DFT results

PBEsol predicts that the Rh-Co-Ni compound Rh8CoNi (P2/m, #10) has a unit cell volume of 130.0 Å³ and a number of atoms in the cell of 10.

PBE gives PbSiGe2 (P3m1) a unit cell volume (12 atoms) of 327.0 Å³.

rVV10 predicts that beta-mercuric iodide has a unit cell volume (Z = 4) of 471.8 Å³.

MACE-MPA-0 (machine-learned potential) gives Ru5Rh (C2/m) a unit cell volume (Z = 4) of 333.5 Å³.

r2SCAN predicts that Y3Cu4Ge4 (yttrium copper germanide) (Immm, #71) has a unit cell volume (22 atoms) of 385.1 Å³.

PBEsol gives Na2CdGeSe4 (I-42m, #121) a unit cell volume of 376.8 Å³, a number of atoms in the cell of 16 and a volume per atom of 23.55 Å³.

r2SCAN predicts that Rb4GeO4 (P2_1/c, #14) has a unit cell volume of 749.5 Å³ and a number of atoms in the cell of 36.

PBEsol gives La3ZnN (lanthanum zinc nitride) (P4/mmm, #123) a unit cell volume (5 atoms) of 116.9 Å³.

PBEsol predicts that the Hf-Fe-Ir-In compound HfFeIrIn (F-43m, #216) has a unit cell volume (Z = 4) of 250.8 Å³.

Stillinger-Weber (force field) predicts that Cd4S2SeTe (Cm, #8) has a unit cell volume (16 atoms) of 442.6 Å³ and a volume per atom of 27.66 Å³.

r2SCAN+D4 gives HgAsO3 (P-31m, #162) a unit cell volume of 155.9 Å³ and a number of formula units Z of 2.

PBE+U gives the Gd-Pt-Ag compound Gd3PtAg3 (R-3, #148) a unit cell volume (hexagonal axes) of 998.3 Å³ and a number of atoms in the cell of 42.